{"formula": "TiTaS4", "sg": "C2/m", "xc": "r2SCAN+rVV10", "volume of the unit cell (12 atoms) [Å³]": 232.7, "volume per atom [Å³]": 19.39}
{"formula": "orthorhombic As2BaZn2", "xc": "r2SCAN+D3", "conventional cell volume (20 atoms) [Å³]": 453.6, "volume per atom [Å³]": 22.68}
{"formula": "orthorhombic BP5Si3", "sg": "No. 21", "xc": "r2SCAN+rVV10", "unit-cell volume (36 atoms) [Å³]": 613.1, "volume per atom [Å³]": 17.03}
{"formula": "rhombohedral CrO2V", "sg": "No. 166", "xc": "DFT-r2SCAN", "remark": "not the ground state; doubtful: it relaxed to a cell whose proportions differ from the given one's by over 8%", "volume of the unit cell (hexagonal axes, Z = 3) [Å³]": 142.2, "volume per atom [Å³]": 11.85}
{"formula": "monoclinic CoSe2", "sg": "No. 12", "xc": "DFT-r2SCAN", "unit cell volume (18 atoms) [Å³]": 308.4}
{"formula": "hexagonal NiO6SrTe", "sg": "No. 182", "xc": "r2SCAN+U", "volume of the unit cell [Å³]": 237.4, "number of formula units Z": 2}
{"formula": "tetragonal CdGa2Sb4Sn", "sg": "No. 82", "xc": "r2SCAN+rVV10", "cell volume [Å³]": 500.3, "number of atoms in the cell": 16, "volume per atom [Å³]": 31.27}
{"formula": "Al2B4N5P", "sg": "R3", "xc": "DFT-PBEsol", "unit-cell volume (hexagonal axes, 36 atoms) [Å³]": 316.1}
{"formula": "hexagonal N2TeZr2", "sg": "No. 194", "xc": "DFT-r2SCAN", "unit-cell volume (10 atoms) [Å³]": 167.6}
{"formula": "monoclinic InKP2Te7", "sg": "No. 5", "xc": "DFT-PBEsol", "unit cell volume (Z = 2) [Å³]": 737.7}
{"formula": "cubic B6Mn23", "sg": "No. 225", "xc": "DFT-r2SCAN", "unit cell volume [Å³]": 1305, "number of atoms in the cell": 116}
{"formula": "double perovskite GeLa2MgO6", "xc": "DFT-HSE06", "unit-cell volume (hexagonal axes, 30 atoms) [Å³]": 350.2}
{"formula": "tetragonal BeMn2Si3", "sg": "No. 99", "xc": "DFT-r2SCAN", "volume of the conventional unit cell [Å³]": 63.24, "number of formula units Z": 1}
{"formula": "LiTiRhSn", "sg": "F-43m", "xc": "DFT-r2SCAN", "volume of the unit cell [Å³]": 245.3, "number of atoms in the cell": 16}
{"formula": "HfZrSn2S8", "sg": "Pm", "xc": "PET-OMat-S+D3(BJ) (machine-learned potential)", "cell volume (12 atoms) [Å³]": 267.1}
{"formula": "Rb3Tl3CrCl8", "sg": "C2/m", "xc": "r2SCAN+U+rVV10", "unit cell volume (Z = 2) [Å³]": 1024, "volume per atom [Å³]": 34.12}
{"formula": "monoclinic CmSI", "sg": "No. 14", "xc": "r2SCAN+rVV10", "unit cell volume (12 atoms) [Å³]": 352.0}
{"formula": "tetragonal CIrSr2Zn", "sg": "No. 123", "xc": "DFT-r2SCAN", "unit-cell volume [Å³]": 115.9, "number of formula units Z": 1}
{"formula": "tetragonal AgPd6Pt", "sg": "No. 123", "xc": "DFT-r2SCAN", "volume of the conventional unit cell (Z = 1) [Å³]": 122.1}
{"formula": "monoclinic Cl2Co5O12Te4", "sg": "No. 15", "xc": "r2SCAN+U+rVV10", "volume of the conventional unit cell [Å³]": 1364, "number of formula units Z": 4}
{"formula": "trigonal AsGaInN", "sg": "No. 156", "xc": "r2SCAN+rVV10", "cell volume [Å³]": 75.48, "number of atoms in the cell": 4}
{"formula": "tetragonal Dy2Pd3Si4Zn", "sg": "No. 115", "xc": "HISS", "unit cell volume [Å³]": 169.1, "number of atoms in the cell": 10}
{"formula": "tetragonal AlCuTe2", "sg": "No. 122", "xc": "DFT-HSE06", "unit cell volume (Z = 4) [Å³]": 442.7}
{"formula": "monoclinic O4Os", "sg": "No. 15", "xc": "HSEsol", "volume of the conventional unit cell (20 atoms) [Å³]": 353.0}
{"formula": "rhombohedral Cd2Mg5O7", "sg": "No. 166", "xc": "MACE-MPA-0 (machine-learned potential)", "volume of the conventional unit cell (hexagonal axes) [Å³]": 451.4, "number of atoms in the cell": 42, "volume per atom [Å³]": 10.75}
{"formula": "tetragonal AlAu2Pd2", "sg": "No. 139", "xc": "DFT (LDA)", "cell volume [Å³]": 149.4, "number of formula units Z": 2}
{"formula": "orthorhombic Ba2CrS4", "sg": "No. 62", "xc": "DFT-r2SCAN", "unit cell volume [Å³]": 748.2, "number of formula units Z": 4}
{"formula": "NiRhAl4", "sg": "Cmmm", "xc": "PET-OMat-S (machine-learned potential)", "cell volume V (Z = 2) [Å³]": 166.3}
{"formula": "rhombohedral Ag2Al7Ca3", "sg": "No. 166", "xc": "DFT-r2SCAN", "volume of the conventional unit cell (hexagonal axes) [Å³]": 726.1, "number of atoms in the cell": 36}
{"formula": "alpha-LiAlO2", "sg": "R-3m", "xc": "r2SCAN+D3(BJ)", "unit cell volume (hexagonal axes, Z = 3) [Å³]": 94.14, "volume per atom [Å³]": 7.845}
{"formula": "beta-Lu2O7Si2", "xc": "MACE-MPA-0 (machine-learned potential)", "unit cell volume [Å³]": 280.1, "number of atoms in the cell": 22}
{"formula": "NaLuTi2O6", "sg": "Amm2", "xc": "CHGNet 0.3.0 (machine-learned potential)", "cell volume V [Å³]": 240.7, "number of atoms in the cell": 20, "volume per atom [Å³]": 12.03}